Formula	Symmetry	Case	Theory	Remark	Result
orthorhombic Ba$_3$GeO	Imma	-	r2SCAN+rVV10	-	⟨V$_{Bader}$⟩(Ba) 28.8 Å3; ⟨V$_{Bader}$⟩(Ge) 49.6 Å3; ⟨V$_{Bader}$⟩(O) 16.0 Å3
rhombohedral Ca$_3$(AsO$_4$)$_2$	R$\bar{3}$m	electron transport	HSE06 + SOC	-	Seebeck coefficient α for a doping density of 1e+18/cm³ at 600 K -474 μV K⁻¹; Seebeck coefficient α for a doping density of 1e+19/cm³ at 600 K -279 μV K⁻¹; Seebeck coefficient α for a doping density of 1e+20/cm³ at 600 K -111 μV K⁻¹
orthorhombic Sc$_3$FeRu$_2$Si$_3$	Amm2	-	PBEsol	-	magnetic moment 0.04 μB/atom
tetragonal HfZr$_2$Pt	P4/mmm	-	r2SCAN	-	modulus of rigidity (G) 55.1 GPa; Young's modulus of elasticity 145 GPa; Poisson coefficient 0.32; ρ$_{calc}$ 11.3 g/cm³; incompressibility K 129 GPa; universal anisotropy 0.77
orthorhombic TiNb$_4$B$_6$	Cmmm	-	r2SCAN	-	elastic constant C$_{44}$ 229 GPa; elastic constant C$_{55}$ 253 GPa; elastic constant C$_{66}$ 214 GPa
InGaAs$_2$ (001) [P$\bar{4}$m2] [zincblende (100)]/CrN (100) [Fm$\bar{3}$m]	-	-	r2SCAN+rVV10 with HSE06 band edges	-	ΔE$_v$ (film relative to the substrate) 0.68 eV; ΔE$_c$ (film relative to the substrate) -0.38 eV
monoclinic ZnIn$_2$Cl$_8$	C2/m	-	r2SCAN+rVV10 shifted to the HSE06 gap	-	long-wavelength refractive index 1.84; high-frequency dielectric constant ε$_∞$ 3.38; optical constant n at 589 nm 1.87; birefringence Δn at long wavelengths 0.045; birefringence Δn at 589 nm 0.050; V$_d$ 36
monoclinic Cu$_2$CaSiS$_3$Se	Cm	-	r2SCAN	without LO-TO splitting	highest-frequency Γ mode without LO–TO splitting 514 cm^-1
trigonal PtNiCuAl$_3$	P3m1	-1.2% uniaxial strain along [1-100]	PBEsol	-	electron-phonon coupling strength λ 0.346; electronic mean free path at T = 300 K 15.07 nm
Ca2Pb	Pnma	In on Pb's site, in the growth that favours it most	r2SCAN with HSE06 band edges	-	midgap formation energy -0.01 eV
monoclinic ordered Mg$_{0.5}$Cd$_{0.25}$Hg$_{0.25}$Se$_{0.25}$Te$_{0.75}$	Pm	-	PBEsol	-	average electron effective mass 0.11 m₀
trigonal Ra$_3$TeSe$_2$	P$\bar{3}$m1	-	r2SCAN+rVV10	-	average electron effective mass 0.42 m₀